Simulation summary

Crystal	Symmetry	Method	Phonon energy at which the cumulative resistivity at 77 K reaches 50% of its total [meV]
SrYPt2As2	P6_3/mmc	PBEsol+SOC	8.9
dipalladium silicide	P-62m	r2SCAN meta-GGA	5.9
Ti5Ge3N	P6_3/mcm	r2SCAN meta-GGA	18
Nb15Ru	Pm-3m	r2SCAN meta-GGA	16
Zr6AuIn	Pm-3	PBEsol+SOC	15
RuB2	Pmmn	r2SCAN meta-GGA	21
NdCuAl3	I4mm	r2SCAN meta-GGA	13
Pr3Cu4Sn4	Immm	r2SCAN meta-GGA	11